crystal & space group & method & result \\
\hline
Ba2(BO3)(NO3) & Pmmn & DFT-r2SCAN & energy above competing phases 49 meV/atom \\
SnSe$_2$ & P4$_2$/nmc, tetragonal & r2SCAN+rVV10 & magnetic moment 0.00 μB/atom \\